ordered Hf0.5Zr0.5O2 (Pc), aluminum–strontium complex (Al_Hf–Sr_Hf), alloy in an ordered configuration | r2SCAN (remark: the host may rearrange around Al_Hf–Sr_Hf(-1)) | metastable transition level above valence band (-1/-2): 1.18 eV
bixbyite yttrium oxide, fluorine–fluorine complex (F_O–F_O) | HSE06 | metastable transition level above valence band (+2/+1): 4.77 eV | metastable transition level below conduction band (+2/+1): 0.89 eV | metastable transition level above valence band (+1/0): 4.62 eV | metastable transition level below conduction band (+1/0): 1.04 eV